Calculated properties

Q: What does PBEsol+DMFT give for CaCuBr₆ (R3̄)?
A: The linear specific heat coefficient γ is 18.992 mJ/(mol K²).